First-principles data

crystal & space group & theory & result \\
\hline
Al$_2$GaInP$_4$ & I-4, tetragonal & PBEsol & unit cell volume 343.6 Å³; number of formula units Z 2; volume per atom 21.47 Å³ \\
Cd8Te3Se4S & P3m1 & r²SCAN & cell volume 491.5 Å³; number of formula units Z 1 \\
Al$_2$SrTeSe$_3$ & C2, monoclinic & HSEsol & cell volume 386.7 Å³; number of formula units Z 2 \\
silver(II) sulphate & P-1, triclinic & r²SCAN & cell volume V 164.6 Å³; number of atoms in the cell 12 \\